First-principles data

Task: estimate the r2SCAN+U result for Li6Cr2O7 (P-1).
Answer: electrons per atom (filled shells, Cr 3d) 4.0, band centre from the valence band top (filled shells, Cr 3d) -3.24 eV, electrons per atom (filled shells, O 2p) 5.1 and band centre from the valence band top (filled shells, O 2p) -2.99 eV

Q: What does r²SCAN give for C14 TaCo2 (P63/mmc)?
A: The electrons per atom (filled shells, Ta 5d) is 4.2, the band centre from the Fermi level (filled shells, Ta 5d) is -2.56 eV, the electrons per atom (filled shells, Co 3d) is 7.7 and the band centre from the Fermi level (filled shells, Co 3d) is -2.78 eV.

Task: estimate the r²SCAN result for orthorhombic Cu5NiGe2 (Pbam).
Answer: electrons per atom (filled shells, Ni 3d) 8.9, band centre from the Fermi level (filled shells, Ni 3d) -1.91 eV, electrons per atom (filled shells, Cu 3d) 9.7, band centre from the Fermi level (filled shells, Cu 3d) -3.41 eV, electrons per atom (filled shells, Ge 4s) 1.6 and band centre from the Fermi level (filled shells, Ge 4s) -9.31 eV

Task: estimate the r²SCAN result for SrZnAl3 (I4mm).
Answer: electrons per atom (filled shells, Zn 3d) 9.9, band centre from the Fermi level (filled shells, Zn 3d) -7.59 eV, electrons per atom (filled shells, Al 3p) 2.6 and band centre from the Fermi level (filled shells, Al 3p) -2.85 eV

Q: What does r²SCAN give for tetragonal Sn3FeCa (I4mm)?
A: The electrons per atom (filled shells, Fe 3d) is 6.9, the band centre from the Fermi level (filled shells, Fe 3d) is -2.25 eV, the electrons per atom (filled shells, Sn 5s) is 1.6, the band centre from the Fermi level (filled shells, Sn 5s) is -7.23 eV, the electrons per atom (filled shells, Sn 5p) is 2.9 and the band centre from the Fermi level (filled shells, Sn 5p) is -2.81 eV.

Task: estimate the r2SCAN+rVV10 result for YBiOSe2 (P4/nmm).
Answer: electrons per atom (filled shells, Y 4d) 1.3, band centre from the valence band top (filled shells, Y 4d) -3.36 eV, electrons per atom (filled shells, Bi 6s) 1.9, band centre from the valence band top (filled shells, Bi 6s) -10.52 eV, electrons per atom (filled shells, Bi 6p) 2.0 and band centre from the valence band top (filled shells, Bi 6p) -3.48 eV

Q: What does r2SCAN+rVV10 give for monoclinic TcK2Br2Cl4 (C2/m)?
A: The electrons per atom (filled shells, Cl 3p) is 5.5 and the band centre from the valence band top (filled shells, Cl 3p) is -2.13 eV.

Q: What does r²SCAN give for hexagonal Sn3Pd2RhSc3 (P-62m)?
A: The electrons per atom (filled shells, Sn 5s) is 1.4, the band centre from the Fermi level (filled shells, Sn 5s) is -8.07 eV, the electrons per atom (filled shells, Sn 5p) is 3.0 and the band centre from the Fermi level (filled shells, Sn 5p) is -3.15 eV.

Task: estimate the r²SCAN result for rhombohedral Pt8MnLa3 (R3m).
Answer: electrons per atom (filled shells, La 5d) 2.2, band centre from the Fermi level (filled shells, La 5d) -3.35 eV, electrons per atom (filled shells, La 4f) 0.2, band centre from the Fermi level (filled shells, La 4f) -2.55 eV, electrons per atom (filled shells, Mn 3d) 5.3 and band centre from the Fermi level (filled shells, Mn 3d) -4.01 eV

Task: estimate the r²SCAN result for tetragonal AuNiLaGe2 (P4/nmm).
Answer: electrons per atom (filled shells, Au 5d) 9.6, band centre from the Fermi level (filled shells, Au 5d) -4.95 eV, electrons per atom (filled shells, Ge 4s) 1.4, band centre from the Fermi level (filled shells, Ge 4s) -8.82 eV, electrons per atom (filled shells, Ge 4p) 2.9 and band centre from the Fermi level (filled shells, Ge 4p) -3.18 eV

Q: What does r²SCAN give for tetragonal Rh2LaCa (P4/mmm)?
A: The electrons per atom (filled shells, La 5d) is 2.3, the band centre from the Fermi level (filled shells, La 5d) is -2.28 eV, the electrons per atom (filled shells, La 4f) is 0.2, the band centre from the Fermi level (filled shells, La 4f) is -1.65 eV, the electrons per atom (filled shells, Rh 4d) is 8.6 and the band centre from the Fermi level (filled shells, Rh 4d) is -1.87 eV.

Q: What does r²SCAN give for CrCoIr6 (P-6m2)?
A: The electrons per atom (filled shells, Cr 3d) is 5.0, the band centre from the Fermi level (filled shells, Cr 3d) is -2.57 eV, the electrons per atom (filled shells, Co 3d) is 7.6, the band centre from the Fermi level (filled shells, Co 3d) is -2.94 eV, the electrons per atom (filled shells, Ir 5d) is 7.9 and the band centre from the Fermi level (filled shells, Ir 5d) is -3.87 eV.

Q: What does r²SCAN give for Cs2SrCeO4 (P2/m)?
A: The electrons per atom (filled shells, O 2p) is 5.0 and the band centre from the valence band top (filled shells, O 2p) is -1.04 eV.

Task: estimate the r²SCAN result for orthorhombic PtMgO3 (Cmcm).
Answer: electrons per atom (filled shells, Pt 5d) 7.7, band centre from the valence band top (filled shells, Pt 5d) -3.80 eV, electrons per atom (filled shells, O 2p) 5.0 and band centre from the valence band top (filled shells, O 2p) -3.74 eV

Task: estimate the r²SCAN result for rhombohedral AuRh2Ge4 (R-3m).
Answer: electrons per atom (filled shells, Rh 4d) 8.4, band centre from the Fermi level (filled shells, Rh 4d) -3.02 eV, electrons per atom (filled shells, Au 5d) 9.5, band centre from the Fermi level (filled shells, Au 5d) -5.19 eV, electrons per atom (filled shells, Ge 4s) 1.5 and band centre from the Fermi level (filled shells, Ge 4s) -8.83 eV

Task: estimate the r²SCAN result for orthorhombic MnLaC2 (Amm2).
Answer: electrons per atom (filled shells, La 5d) 2.0, band centre from the Fermi level (filled shells, La 5d) -3.22 eV, electrons per atom (filled shells, La 4f) 0.2, band centre from the Fermi level (filled shells, La 4f) -2.12 eV, electrons per atom (filled shells, Mn 3d) 5.5 and band centre from the Fermi level (filled shells, Mn 3d) -2.74 eV

Q: What does r²SCAN give for rhombohedral BiLa3K4O8 (R-3m)?
A: The electrons per atom (filled shells, Bi 6s) is 1.8, the band centre from the valence band top (filled shells, Bi 6s) is -8.38 eV, the electrons per atom (filled shells, Bi 6p) is 1.4, the band centre from the valence band top (filled shells, Bi 6p) is -3.18 eV, the electrons per atom (filled shells, O 2p) is 4.9 and the band centre from the valence band top (filled shells, O 2p) is -1.61 eV.

Task: estimate the r²SCAN result for Y6Au5Sn (Cmmm).
Answer: electrons per atom (filled shells, Sn 5p) 3.3 and band centre from the Fermi level (filled shells, Sn 5p) -2.46 eV

Task: estimate the r²SCAN result for monoclinic SnInTi4 (C2/m).
Answer: electrons per atom (filled shells, Ti 3d) 2.9, band centre from the Fermi level (filled shells, Ti 3d) -1.18 eV, electrons per atom (filled shells, In 5s) 1.2, band centre from the Fermi level (filled shells, In 5s) -6.18 eV, electrons per atom (filled shells, In 5p) 2.6 and band centre from the Fermi level (filled shells, In 5p) -2.62 eV

Q: What does r²SCAN give for orthorhombic In3Ag9Sr2 (Cmcm)?
A: The electrons per atom (filled shells, Ag 4d) is 9.8, the band centre from the Fermi level (filled shells, Ag 4d) is -4.98 eV, the electrons per atom (filled shells, In 5s) is 1.5, the band centre from the Fermi level (filled shells, In 5s) is -5.82 eV, the electrons per atom (filled shells, In 5p) is 2.9 and the band centre from the Fermi level (filled shells, In 5p) is -2.45 eV.

Task: estimate the r²SCAN result for monoclinic Sn3Ni2Sr3 (C2/m).
Answer: electrons per atom (filled shells, Ni 3d) 9.0, band centre from the Fermi level (filled shells, Ni 3d) -1.70 eV, electrons per atom (filled shells, Sn 5s) 1.7, band centre from the Fermi level (filled shells, Sn 5s) -7.28 eV, electrons per atom (filled shells, Sn 5p) 3.5 and band centre from the Fermi level (filled shells, Sn 5p) -2.06 eV

Task: estimate the r²SCAN result for tetragonal Mn2LaSi2B (P4/mmm).
Answer: electrons per atom (filled shells, La 5d) 2.4, band centre from the Fermi level (filled shells, La 5d) -3.14 eV, electrons per atom (filled shells, La 4f) 0.2, band centre from the Fermi level (filled shells, La 4f) -2.12 eV, electrons per atom (filled shells, Mn 3d) 5.7 and band centre from the Fermi level (filled shells, Mn 3d) -2.86 eV

Q: What does r²SCAN give for orthorhombic SnO2 (Pnma)?
A: The electrons per atom (filled shells, Sn 5s) is 0.7, the band centre from the valence band top (filled shells, Sn 5s) is -6.29 eV, the electrons per atom (filled shells, Sn 5p) is 0.9, the band centre from the valence band top (filled shells, Sn 5p) is -3.56 eV, the electrons per atom (filled shells, O 2p) is 5.0 and the band centre from the valence band top (filled shells, O 2p) is -2.21 eV.

Task: estimate the r²SCAN result for La14Co3Pt6 (P3m1).
Answer: electrons per atom (filled shells, Pt 5d) 8.9 and band centre from the Fermi level (filled shells, Pt 5d) -3.57 eV